## wurtzite BP (P63mc)
G₀W₀@r²SCAN, with spin-orbit coupling where it matters, at 300 K results
G0W0 hole density-of-states effective mass: 0.51 mₑ